crystal & symmetry & case & functional & result \\
\hline
indium gallium antimonide InGa$_{5}$Sb$_{6}$ & #156 & - & r²SCAN+SOC & formation energy per atom -0.21 eV/atom \\
YScO$_{3}$(001) (Pnma) with an Al(110) (Fm-3m) overlayer & - & - & r²SCAN+rVV10 & minimum distance across the interface d$_{min}$ 1.78 Å; interface dipole barrier 0.828 eV \\
intermetallic MgFeRh$_{2}$ & #123 & - & r²SCAN & μ$_{0M}$ 0.93 T; spin polarisation at the Fermi level 15 % \\
ordered Ge$_{0.5}$Si$_{2.5}$C & #25 & +3.6% uniaxial strain along [100] & GFN1-xTB (tight binding) & elastic strain energy 11.98 meV/atom; uniaxial normal stress (compression negative) 6.463 GPa \\
CdZnSeS & R3m & electrons & r²SCAN + SOC & thermopower at 900 K for a doping level of 1e+18 cm⁻³ -394 μV/K; thermopower at 900 K for a doping level of 1e+19 cm⁻³ -208 μV/K; thermopower at 900 K for a doping level of 1e+20 cm⁻³ -75 μV/K \\
intermetallic Fe$_{7}$Pd & #47 & - & v2-sregTM & magnetic moment 2.32 μB/atom \\
tin selenide & #42 & - & r²SCAN+rVV10 & number of 5s electrons per tin atom in filled states 1.8; band center ε_5s − E$_{F}$ of occupied Sn states -6.32 eV; number of 5p electrons per tin atom in filled states 1.8; number of 4p electrons per selenium atom in filled states 4.5; band center ε_4p − E$_{F}$ of occupied Se states -3.31 eV \\
intermetallic LaNiGa$_{2}$ & #166 & - & r²SCAN & lanthanum electric field gradient (V$_{zz}$) -0.88 ×10²¹ V/m²; asymmetry parameter of the electric field gradient at La 0.00; magnitude of C$_{Q}$(La) 4.39 MHz; frequency of the uppermost La NQR line 0.940 MHz; gallium electric field gradient (V$_{zz}$) 2.66 ×10²¹ V/m²; asymmetry parameter of the electric field gradient at Ga 0.00 \\
La$_{3}$NSe$_{3}$ & #14 & - & r²SCAN+rVV10 & number of 5d electrons per lanthanum atom in filled states 1.7; lanthanum 5d band centre (filled states only, valence band top at zero) -2.60 eV; number of 4f electrons per lanthanum atom in filled states 0.2; lanthanum 4f band centre (filled states only, valence band top at zero) -1.17 eV; number of 2p electrons per nitrogen atom in filled states 3.8; nitrogen 2p band centre (filled states only, valence band top at zero) -1.22 eV \\
NbNiTe5 & Cmcm & - & HSE06 + SOC & thermopower S (undoped, a direction, 300 K) 4 μV/K; thermopower S (undoped, a direction, 600 K) 6 μV/K; thermopower S (undoped, a direction, 900 K) 9 μV/K; intrinsic Seebeck coefficient along the b axis at 300 K 17 μV/K; intrinsic Seebeck coefficient along the b axis at 600 K 25 μV/K; intrinsic Seebeck coefficient along the b axis at 900 K 31 μV/K \\
lead gadolinium oxide PbGd$_{8}$O$_{13}$ & #11 & - & r²SCAN & average surface energy of the equilibrium crystal shape 0.50 J m⁻²; percentage area of the main crystallographic form in the equilibrium habit 63 %; Wulff shape flatness 3.27; elongation of the Wulff shape 1.22; equilibrium morphology sphericity 0.66; ΔE$_{f}$ (5 nm particle) -3.366 eV/atom \\
BiS$_{2}$ (2L) & - & - & r²SCAN+rVV10 & W$_{sep}$ 0.373 J m⁻²; shear stiffness K$_{s}$ 19.8 GPa/nm; interlayer distance between facing atomic planes 1.80 Å \\
intermetallic Ta$_{2}$MnNi$_{9}$ & #123 & - & r²SCAN & density of states at the Fermi level 0.17 per eV per atom \\
intermetallic SmRhZn & #62 & - & r²SCAN & a-axis resistivity at 300 K 30 uOhm cm; b-axis resistivity at 300 K 22 uOhm cm; c-axis resistivity at 300 K 54 uOhm cm \\
barium lead tungsten oxide Ba$_{2}$PbWO$_{6}$ & #12 & - & LDA & mean atomic volume 15.6 Å3/atom \\
C15 ZrCo$_{2}$ & - & - & r²SCAN & elongation of the Wulff shape 1; Wulff shape flatness 1; average surface energy of the equilibrium crystal shape 2.344 J m⁻²; ΔE$_{f}$ (5 nm particle) 0.034 eV/atom; equilibrium morphology sphericity 0.99 \\